Calculated properties

Formula & Space group & Case & Theory & Remark & Result \\
\hline
La3Mg2Ga & P-3m1 & - & PET-MAD-S 1.6 (machine-learned potential) & - & C44 11.46 GPa; Voigt-Reuss-Hill Poisson ratio ν_VRH 0.366; aggregate compressional wave velocity VP 3.222 km s⁻¹; polycrystalline transverse sound velocity 1.483 km s⁻¹; θD from the mean sound velocity 160.9 K \\
TaHfMoRh & P4mm & - & vdW-DF3-opt2 & - & density of electronic states g(E) within roughly 0.2 eV on either side of the Fermi level 0.514 states/eV per atom \\
MgCo4O8 & C2/m & - & r2SCAN+U & - & 11 component of the elastic stiffness tensor in Voigt notation 332 GPa; 12 component of the elastic stiffness tensor in Voigt notation 94.4 GPa; 13 component of the elastic stiffness tensor in Voigt notation 41.3 GPa; 22 component of the elastic stiffness tensor in Voigt notation 343 GPa; 23 component of the elastic stiffness tensor in Voigt notation 44.9 GPa; 33 component of the elastic stiffness tensor in Voigt notation 128 GPa \\
Cs4OBrI & I4mm & - & LDA & doubtful & directional harmonic mean hole mass ⟨1/mh*⟩⁻¹ 0.999 m_0 \\
NH4At & Imm2 & +2% biaxial strain in the (001) plane & r2SCAN & - & lowest optical-branch frequency at the BZ center (negative for an imaginary mode) -112.0 cm⁻¹; ⟨ε∞⟩ 3.050; orientationally averaged refractive index in the long-wavelength limit 1.746 \\
BiZnInF6 & P312 & - & r2SCAN & - & E above hull 178 meV/atom; cohesive energy (E_coh) 3.59 eV/atom; density 5.03 g/cm3; energy of formation including the spin-orbit interaction -2.252 eV/atom \\
Cu2Cd3O5 & C2/c & - & r2SCANh & - & Eg (r2SCANh) 0.78 eV; r²SCANh direct–fundamental gap difference 0.33 eV \\
Li2PtTeO6 & Pnn2 & - & r2SCAN & - & E(VB) − E(VB−1) 0.00 eV \\
Ni7Ga2Ge2 & P-6m2 & - & r2SCAN & - & Drude plasma energy ħΩ_p 4.81 eV; rms band velocity at the Fermi level 5.31 ×10⁵ m/s; resistivity–mean free path product (ρλ) 11.8 ×10⁻¹⁶ Ω m²; lowest free-carrier plasma energy 2.02 eV; plasma frequency along the direction where it is highest 5.71 eV; ρ × λ (best axis) 8.36 ×10⁻¹⁶ Ω m² \\
ScIrZn & P-62m & - & r2SCAN & - & wavelength of the reflectance dip 580 nm; R at the reflectance dip 40 % \\
Mg15Sb & P-6m2 & neutral Sb-on-Mg antisite (site 2 of 5), 48-atom cell & r2SCAN & - & density of electronic states g(E) within roughly 0.4 eV on either side of the Fermi level 0.392 states/eV per atom \\
CdZn4STe4 & Imm2 & - & MACE-MPA-0 (machine-learned potential) & - & Voigt–Reuss–Hill shear modulus 20.35 GPa; polycrystalline Young's modulus (Hill) 53.29 GPa; Voigt-Reuss-Hill Poisson ratio ν_VRH 0.309; aggregate compressional wave velocity VP 3.743 km s⁻¹; polycrystalline transverse sound velocity 1.968 km s⁻¹; θD from the mean sound velocity 213.4 K \\
Rb2TiO3 & Cmcm & - & r2SCAN & - & average net Bader charge per Rb atom 0.84 e; average net Bader charge per Ti atom 2.21 e; average net Bader charge per O atom -1.30 e \\
CaMg2Au2 & I4/mmm & substitutional Hf impurity at the Ca site, 1 in 5 & PBEsol & - & density of electronic states g(E) within roughly 0.4 eV on either side of the Fermi level 0.469 states/eV per atom \\
LaMn2Pt3 & P6/mmm & - & r2SCAN + spin-orbit coupling & - & MAE density 3.94 MJ/m³; magnetocrystalline anisotropy energy 1.4 meV per magnetic atom; magnetic anisotropy field HK 11 T; magnetic hardness parameter 2.53; theoretical maximum energy product 154 kJ/m³; spin magnetization 0.88 T \\
CaAu2GeSe4 & I222 & - & r2SCAN+rVV10 & - & effective hole mass parallel to b 0.40 m_0; hole effective mass along the c axis 0.51 m_0; hole effective mass along [100] 2.2 m_0 \\
K3F2Br & Immm & +3% uniaxial strain along [100] & SevenNet-0 (machine-learned potential) & - & elastic strain energy 1.733 meV/atom; axial stress under uniaxial loading (tensile positive) 0.632 GPa \\
LaNb3O9 & C2/m & - & r2SCAN & - & per-atom electron population of the occupied La(5d) states 1.0; band center ε_5d − E_VBM of occupied La states -2.81 eV; per-atom electron population of the occupied La(4f) states 0.2; band center ε_4f − E_VBM of occupied La states -1.66 eV; per-atom electron population of the occupied Nb(4d) states 2.4; band center ε_4d − E_VBM of occupied Nb states -3.87 eV \\
HgHf2Ti & P4/mmm & - & MACE-MPA-0 (machine-learned potential) & - & lowest optical-branch frequency at the BZ center (negative for an imaginary mode) 60.59 cm⁻¹ \\
K3Cd2SbO6 & C2/m & substitutional Li impurity at the Cd site & r2SCAN with HSE06 band edges & further charges may be stable & number of singly occupied orbitals in the 0 charge state 1; number of singly occupied orbitals in the -1 charge state 0.00 \\
NiIrSi & Pnma & (210) surface & the study of adsorption in HSE06 (starting from r2SCAN's structures) & - & adsorption energy E_ads of CO calculated with the HSE06 hybrid functional -2.186 eV \\
CoCu2Sn2 & P-6m2 & - & HSE12s & - & density of electronic states g(E) within roughly 0.2 eV on either side of the Fermi level 0.295 states/eV per atom \\
Ni2RhGe & P4/mmm & - & r2SCAN & - & Drude plasma energy ħΩ_p 3.06 eV; rms band velocity at the Fermi level 2.91 ×10⁵ m/s; resistivity–mean free path product (ρλ) 16.4 ×10⁻¹⁶ Ω m²; lowest free-carrier plasma energy 2.76 eV; plasma frequency along the direction where it is highest 3.20 eV; ρ × λ (best axis) 15.5 ×10⁻¹⁶ Ω m² \\
V5MoSi2 & P-4m2 & - & r2SCAN & - & nearest-neighbour V–V distance 2.33 Å; NN V–Mo separation 2.36 Å; NN V–Si separation 2.62 Å \\